Simulation summary

When monoclinic ZnCu₄O₃ (C2) is calculated with r2SCAN, the ρ_calc is 6.06 g cm⁻³, the decomposition energy (negative if stable) is 124 meV per atom and the cohesive energy is 3.87 eV atom⁻¹.